{"compound": "Cd4SeS3", "space_group": "P-43m", "method": "PET-OMat-S+D3(BJ) (machine-learned potential)", "conventional cell volume [Å³]": 208.3, "number of formula units Z": 1, "volume per atom [Å³]": 26.03}